Computed values

Formula & Symmetry & Method & Result \\
\hline
cubic La₆Zn₂₃Ge & No. 225 & r2SCAN & Drude plasma frequency 2.58 eV; root-mean-square Fermi velocity 3.51 ×10⁵ m/s; λ × ρ_0 28.2 ×10⁻¹⁶ Ω m² \\
monoclinic Ba₂SiOSe₃ & No. 11 & HSE12 & calculated electronic band gap 3.73 eV \\